First-principles data

We ran DFT-r2SCAN on CsCl-type TlI and found that its unit cell volume is 76.32 Å³, its number of atoms in the cell is 2 and its volume per atom is 38.16 Å³.
When Hg2Zn5S6Te in R3m, rhombohedral is calculated with DFT (LDA), the cell volume (hexagonal axes) is 913.2 Å³ and the number of formula units Z is 3.